DFT results

| crystal | space group | functional | bulk modulus K [GPa] |
|---|---|---|---|
| Ta2CrGe3C6 | P3m1, no. 156 | r2SCAN | 181 |
| PbSnSbO6 | P312, no. 149 | r2SCAN | 122 |